Compound	Symmetry	Functional	Result
Ta₆O	C2/m	DFT-r2SCAN	conventional cell volume (Z = 2) 227.8 Å³
HgZn₅STe₃Se₂	Pm	DFT-HSE06	conventional cell volume (Z = 1) 316.2 Å³
RbAgI₂	P-3m1	WC	conventional cell volume (Z = 1) 144.2 Å³; volume per atom 36.05 Å³
Li₃BaC₂	C2/m	DFT-PBEsol	conventional cell volume 465.8 Å³; number of atoms in the cell 24; volume per atom 19.41 Å³
chalcopyrite BeSnAs₂	-	DFT-r2SCAN	conventional cell volume 355.8 Å³; number of atoms in the cell 16
Fe2V4O13	P4/m	DFT-r2SCAN	conventional cell volume 403.6 Å³; number of formula units Z 1
Ge3SiTe6	R-3	r²SCAN+rVV10	conventional cell volume (hexagonal axes) 4037 Å³; number of atoms in the cell 120
KSrAs	F-43m	DFT (LDA)	conventional cell volume 404.2 Å³; number of formula units Z 4
Ho₈Bi₃O₈Te	P4/mmm	DFT-r2SCAN	conventional cell volume 389.6 Å³; number of formula units Z 1
Na₂NpO₂F₄	C2/m	DFT-r2SCAN	conventional cell volume (Z = 2) 252.0 Å³
antiperovskite Ni₃CuN	-	DFT-PBE	conventional cell volume 52.30 Å³; number of atoms in the cell 5; volume per atom 10.46 Å³
V₃Zn	P4/mmm	r²SCAN+SOC	conventional cell volume 53.50 Å³; number of atoms in the cell 4; volume per atom 13.37 Å³
NaLiBaSnO₄	I-4	DFT-r2SCAN	conventional cell volume (Z = 2) 238.1 Å³; volume per atom 14.88 Å³
Hg₃SeTe₂	I-4m2	DFT-PBEsol	conventional cell volume (12 atoms) 392.9 Å³
InAlAsSb	R3m	r²SCAN+D3(BJ)	conventional cell volume (hexagonal axes, 12 atoms) 340.1 Å³; volume per atom 28.34 Å³
MgNi₂Al	P4/mmm	DFT-HSE06	conventional cell volume 51.11 Å³; number of atoms in the cell 4; volume per atom 12.78 Å³